DFT results

| Formula | Space group | Method | Result |
|---|---|---|---|
| Pd2TeCl2 | No. 15 | r²SCAN+rVV10 | unit cell volume 469.2 Å³; number of atoms in the cell 20 |
| TaWMoP3 | No. 8 | DFT (PBE) | unit cell volume (Z = 2) 180.4 Å³ |
| Pd3Zn | No. 166 | r²SCAN-L | unit cell volume (hexagonal axes, 12 atoms) 178.6 Å³; volume per atom 14.88 Å³ |
| TaNbC2 | No. 5 | DFT (PBEsol) | unit cell volume 351.5 Å³; number of atoms in the cell 32 |
| Cd3Zn4SSe6 | No. 8 | DFT (PBEsol) | unit cell volume (28 atoms) 678.4 Å³ |
| Zr3Ir | No. 223 | SOGGA | unit cell volume (Z = 2) 152.0 Å³; volume per atom 19.00 Å³ |
| La2Au3In5 | No. 36 | r2SCAN meta-GGA | unit cell volume (Z = 4) 960.4 Å³ |
| CaMg | Cmmm | PET-OMAD-S (machine-learned potential) | unit cell volume (4 atoms) 120.3 Å³; volume per atom 30.07 Å³ |
| KNa3Co4F12 | No. 6 | PBE+U | unit cell volume 254.6 Å³; number of formula units Z 1 |
| Sc2Ru3Ga | No. 65 | HSE06 hybrid DFT | unit cell volume 182.1 Å³; number of formula units Z 2 |
| Cs2GeBr6 | Fm-3m | DFT (PBEsol) | unit cell volume 1208 Å³; number of formula units Z 4; volume per atom 33.57 Å³ |
| V5Pd | No. 123 | DFT (PBEsol) | unit cell volume 79.92 Å³; number of formula units Z 1 |